Task: estimate the r2SCANh result for Sr4CdO5 (I4/m).
Answer: volume of the conventional unit cell (20 atoms) 323.4 Å³

Task: estimate the DFT-PBEsol result for CaYCuAg (F-43m, no. 216).
Answer: volume of the conventional unit cell 349.6 Å³ and number of formula units Z 4

Task: estimate the DFT-r2SCAN result for CaLaSi2H2 (Amm2, no. 38).
Answer: unit cell volume (12 atoms) 208.3 Å³

Q: What does DFT-r2SCAN give for Mg2Pd5CdBi2 (R3m, no. 160)?
A: The conventional cell volume (hexagonal axes) is 541.2 Å³, the number of atoms in the cell is 30 and the volume per atom is 18.04 Å³.

Task: estimate the DFT-PBEsol result for RuAl (P213, no. 198).
Answer: conventional cell volume 109.7 Å³ and number of atoms in the cell 8

Task: estimate the r2SCAN+rVV10 result for WAs2Te2 (P3m1).
Answer: conventional cell volume (Z = 1) 129.7 Å³ and volume per atom 25.94 Å³

Q: What does DFT-r2SCAN give for ZrCu2Si2 (I4/mmm, no. 139)?
A: The volume of the conventional unit cell is 142.5 Å³ and the number of atoms in the cell is 10.

Q: What does DFT-PBE give for WMoO6 (P4/mmm)?
A: The conventional cell volume is 111.6 Å³ and the number of formula units Z is 1.

Task: estimate the PBE+D3(BJ) result for Sc2BiSbSe4Te2 (Cm, no. 8).
Answer: volume of the unit cell (Z = 2) 530.2 Å³

Q: What does PET-OMAD-S (machine-learned potential) give for NbSiC2 (P63mc, no. 186)?
A: The volume of the conventional unit cell is 97.49 Å³ and the number of atoms in the cell is 8.

Task: estimate the SCAN result for ZnTe.
Answer: conventional cell volume (8 atoms) 225.3 Å³

Task: estimate the MS0 result for LiLuNiSn (F-43m).
Answer: unit cell volume 258.6 Å³ and number of atoms in the cell 16

Q: What does DFT-r2SCAN give for LaBiS (P4/nmm, no. 129)?
A: The conventional cell volume is 169.0 Å³, the number of formula units Z is 2 and the volume per atom is 28.16 Å³.

Task: estimate the DFT-r2SCAN result for Li4Dy3ScS8 (R-3m, no. 166).
Answer: cell volume (hexagonal axes) 948.5 Å³, number of formula units Z 3 and volume per atom 19.76 Å³

Task: estimate the DFT-PBEsol result for ZrTiSi2 (Pmn21, no. 31).
Answer: unit cell volume 127.4 Å³ and number of formula units Z 2

Task: estimate the DFT-PBE result for Ga2PAs (P-4m2, no. 115).
Answer: volume of the unit cell (8 atoms) 181.0 Å³

Task: estimate the AM05 result for Na2InAlSe4 (I-4, no. 82).
Answer: unit cell volume 458.1 Å³ and number of atoms in the cell 16

Q: What does r2SCAN+rVV10 give for K2SeI6 (P21/c)?
A: The unit cell volume is 697.0 Å³, the number of formula units Z is 2 and the volume per atom is 38.72 Å³.

Task: estimate the DFT-r2SCAN result for Nb5MnRu6 (Immm, no. 71).
Answer: volume of the unit cell (Z = 2) 371.3 Å³ and volume per atom 15.47 Å³

Q: What does DFT-r2SCAN give for Hf4TiZn5 (P4/mmm, no. 123)?
A: The cell volume (10 atoms) is 171.6 Å³.

Task: estimate the DFT-PBEsol result for SrPd2As2 (I4/mmm, no. 139).
Answer: cell volume 194.4 Å³ and number of atoms in the cell 10

Task: estimate the MACE-MPA-0 (machine-learned potential) result for MgCd3O4 (P-43m, no. 215).
Answer: cell volume 125.2 Å³, number of formula units Z 1 and volume per atom 15.65 Å³

Task: estimate the DFT-r2SCAN result for CaIrO3 (Cmcm).
Answer: unit cell volume 226.0 Å³, number of atoms in the cell 20 and volume per atom 11.30 Å³

Q: What does DFT-HSE06 give for BaAu2Sn2 (I4/mmm, no. 139)?
A: The conventional cell volume is 265.8 Å³ and the number of formula units Z is 2.

Task: estimate the DFT-r2SCAN result for NaPb2IO6 (P21/c, no. 14).
Answer: volume of the unit cell (20 atoms) 282.2 Å³ and volume per atom 14.11 Å³

Task: estimate the r2SCAN+rVV10 result for Sr3CaO4 (Pm-3m).
Answer: unit cell volume 129.9 Å³, number of atoms in the cell 8 and volume per atom 16.24 Å³

Q: What does TPSS give for Pb2SSe (R-3m, no. 166)?
A: The volume of the unit cell (hexagonal axes) is 336.1 Å³ and the number of atoms in the cell is 12.

Q: What does DFT-r2SCAN give for HfMn12 (C2)?
A: The conventional cell volume is 384.0 Å³ and the number of atoms in the cell is 26.

Task: estimate the DFT (LDA) result for CaMgSi2O6 (R-3, no. 148).
Answer: unit cell volume (hexagonal axes) 329.7 Å³ and number of atoms in the cell 30

Q: What does rVV10 give for 1T-TaTe2 (P-3m1, no. 164)?
A: The cell volume (Z = 1) is 84.58 Å³ and the volume per atom is 28.19 Å³.

Q: What does PET-MAD-S 1.6 (machine-learned potential) give for TaNbW10 (P-1, no. 2)?
A: The unit-cell volume is 195.1 Å³ and the number of atoms in the cell is 12.

Task: estimate the r2SCAN+rVV10 result for Bi3AlS6 (Cmc21, no. 36).
Answer: conventional cell volume (Z = 4) 973.6 Å³